Simulation summary

- CrCdO6I [P312], (11-20) face, 10.2 Å thick film: PBEsol+DMFT (remark: not the ground state) largest lasting moment of a d shell in the paramagnet 2.901 μB, largest instantaneous moment of a d shell 3.056 μB
- CrCo2Te4 [C2/m]: PBEsol+DMFT largest lasting moment of a d shell in the paramagnet 3.145 μB, largest instantaneous moment of a d shell 3.433 μB